First-principles data

According to RPBE, the (001) surface of LiCaRu4P4 [Cmmm] has a dissociative adsorption barrier of gas-phase N2 (RPBE) of 1.03 eV, a dissociation barrier of adsorbed N2 (RPBE) of 1.28 eV, a DFT-RPBE transition state energy for dissociative chemisorption of N2 of 1.03 eV, a RPBE molecular adsorption energy of N2 of -0.25 eV and a final-state energy EFS for N2 dissociation (adjacent fragments, RPBE) of -0.57 eV.

At the RPBE level, tetragonal NdNi2Si2 (103) [I4/mmm] shows a dissociative adsorption barrier of gas-phase N2 (RPBE) of 1.41 eV, a dissociation barrier of adsorbed N2 (RPBE) of 1.71 eV, a DFT-RPBE transition state energy for dissociative chemisorption of N2 of 1.41 eV, a RPBE molecular adsorption energy of N2 of -0.29 eV and a final-state energy EFS for N2 dissociation (adjacent fragments, RPBE) of -0.24 eV.

According to RPBE, the (010) surface of Th2Os2Pb [Cmmm] (remark: on the Th side of (010), nearest to Os) has a dissociative adsorption barrier of gas-phase N2 (RPBE) of 0.38 eV, a dissociation barrier of adsorbed N2 (RPBE) of 0.90 eV and a final-state energy EFS for N2 dissociation (adjacent fragments, RPBE) of -1.35 eV.